First-principles data

DFT-PBE gives MnCdTe₂ (P312) (remark: not the ground state) a unit-cell volume of 323.2 Å³ and a number of atoms in the cell of 12.
DFT (r2SCAN) gives Zn₃Nb₂Ti₄C₃ (C2/c) a cell volume V (48 atoms) of 660.5 Å³ and a volume per atom of 13.76 Å³.
hybrid DFT (HSE06) predicts that Zn₂CdMg₂S₅ (I4̄m2) has a cell volume (20 atoms) of 441.7 Å³.
SevenNet-0 (machine-learned potential) predicts that NiMgO₂ (P3m1) has a volume of the conventional unit cell of 114.0 Å³ and a number of atoms in the cell of 12.
hybrid DFT (HSE06) predicts that Pt₃Se₆S₂ (P1) has a unit cell volume (11 atoms) of 218.9 Å³ and a volume per atom of 19.90 Å³.
DFT (r2SCAN) gives Pb2SnSiAs4 (I-42m) a unit cell volume of 482.2 Å³, a number of formula units Z of 2 and a volume per atom of 30.14 Å³.
PBEsol+D3(BJ) gives Ca3N2 (P63/mmc) a volume of the unit cell (Z = 2) of 180.9 Å³ and a volume per atom of 18.09 Å³.
DFT (LDA) gives InZr₂N MAX phase a conventional cell volume (8 atoms) of 134.0 Å³.
MACE-MPA-0 (machine-learned potential) predicts that MgZn3Si4N8 (P1) has a volume of the unit cell of 171.1 Å³ and a number of formula units Z of 1.
r2SCAN+U predicts that Cr₂MgLi₂O₅ (C2) has a volume of the unit cell of 349.6 Å³ and a number of atoms in the cell of 40.
DFT (LDA) predicts that IrSCl (P3m1) has a unit cell volume of 55.60 Å³ and a number of atoms in the cell of 3.
PBEsol+U gives BaSr2MgSi2O8 (P-3m1) a unit-cell volume of 181.9 Å³, a number of atoms in the cell of 14 and a volume per atom of 12.99 Å³.